First-principles data

r2SCAN gives perovskite CuF3Rb (I4/mcm) a cell volume (Z = 4) of 284.2 Å³.
SevenNet-l3i5 (machine-learned potential) gives tetragonal OsPd4Sc5 (P4/mmm) a cell volume V of 179.0 Å³, a number of formula units Z of 1 and a volume per atom of 17.90 Å³.
r²SCAN+rVV10 gives Zr3N3TeF (Cmcm) a unit-cell volume (Z = 4) of 512.0 Å³ and a volume per atom of 16.00 Å³.
r²SCAN+D3(BJ) predicts that double perovskite Ba2YSbO6 (Fm-3m) has a unit cell volume of 594.5 Å³ and a number of formula units Z of 4.
r2SCAN predicts that zinc-blende MgTe has a conventional cell volume of 269.7 Å³ and a number of atoms in the cell of 8.
r2SCAN predicts that rhombohedral AuGaMgSr (R3m) has a cell volume V (hexagonal axes) of 307.5 Å³ and a number of formula units Z of 3.
rev-vdW-DF2 gives monoclinic HfSbTe4 (C2) a volume of the conventional unit cell of 1523 Å³ and a number of formula units Z of 8.
r2SCAN predicts that TiVCu (P4/nmm) has a unit-cell volume of 84.00 Å³ and a number of formula units Z of 2.
r²SCAN+rVV10 gives tetragonal Bi4Gd2Zn (P-4m2) a unit-cell volume of 198.0 Å³ and a number of atoms in the cell of 7.
r²SCAN+rVV10 predicts that RbTl2ScBr6 (R-3) has a volume of the conventional unit cell (hexagonal axes) of 1072 Å³ and a number of atoms in the cell of 30.
r2SCAN predicts that KCu3Se2 (C2/m) has a cell volume of 471.1 Å³ and a number of atoms in the cell of 24.
r²SCAN+rVV10 predicts that trigonal ordered Cd0.75Zn0.25Te (P3m1) has a unit cell volume (8 atoms) of 263.8 Å³.
r2SCAN gives Y5Ni2Al (I4/mcm) a unit-cell volume of 773.1 Å³ and a number of atoms in the cell of 32.
PBEsol predicts that cubic CoFe (Pm-3m) has a unit cell volume of 21.89 Å³ and a number of atoms in the cell of 2.
HSEsol predicts that monoclinic As16P16Si16SnZn15 (C2) has a cell volume V (128 atoms) of 2565 Å³ and a volume per atom of 20.04 Å³.
r2SCAN gives trigonal Fe2Ga3Mn4 (P-3m1) a unit cell volume of 122.3 Å³, a number of atoms in the cell of 9 and a volume per atom of 13.59 Å³.